We ran r2SCAN meta-GGA on Ca2AuZn4Si3 (P-4m2, No. 115) and found that its N(EF) is 0.23 per eV per atom.
When Mg2TiSiN4 (Pm, No. 6) is calculated with TM, the average volume per atom is 11.5 Å^3/atom.
We ran r2SCAN+rVV10 with HSE06 band edges on an orthorhombic CaAg(111)/orthorhombic Te2SO7(110) Schottky contact (remark: this method failed a lab check: a barrier's change between two metals on one substrate) and found that its φBn is 2.20 eV and its φBp is 2.63 eV.
When SrB2S3O13 (Pnma, No. 62) is calculated with HSE06 hybrid DFT, the theoretical bandgap energy is 8.58 eV.
We ran HSE06+SOC on positive charge carriers (holes) in C6H12O14P2Zn (P-1, No. 2) (remark: The holes are so heavy that they may hop rather than move in bands, which the calculation assumes) and found that its S at carrier concentration 1e+18 cm⁻³ and T = 300 K is 721 μV K⁻¹, its S at carrier concentration 1e+19 cm⁻³ and T = 300 K is 523 μV K⁻¹, its S at carrier concentration 1e+20 cm⁻³ and T = 300 K is 325 μV K⁻¹ and its S at carrier concentration 1e+21 cm⁻³ and T = 300 K is 139 μV K⁻¹.
We ran r2SCAN meta-GGA on FeCoAlSi (Pmmm, No. 47) and found that its ⟨μ_spin(Co)⟩ within atomic spheres is 0.41 μB.
We ran r2SCAN meta-GGA on SrCaMgSi2O7 (P2_1, No. 4) and found that its average phonon frequency of the Sr atoms is 133 cm^-1, its average phonon frequency of the Ca atoms is 186 cm^-1, its average phonon frequency of the Mg atoms is 374 cm^-1, its average phonon frequency of the Si atoms is 594 cm^-1 and its average phonon frequency of the O atoms is 480 cm^-1.
We ran r2SCAN+rVV10 on R3m NiS(11-20) on Pm-3m ZrRu(110) and found that its work of separation is 3.00 J/m2, its shortest nearest-neighbour distance across the interface is 2.26 angstrom and its contact potential difference is 1.14 eV.